Computed values

| Formula | Space group | Method | Remark | net magnetic moment μ [μB per atom] |
|---|---|---|---|---|
| rhombohedral URbTeSe | No. 160 | r2SCAN+rVV10 | - | 0.75 |
| orthorhombic VBeCsS3 | No. 63 | DFT-HSE06 | - | 0.00 |
| tetragonal Al2IrRuFe2Ti2 | No. 115 | DFT-r2SCAN | - | 0.08 |
| cubic PtMn3 | No. 223 | SCAN | not the ground state | 2.99 |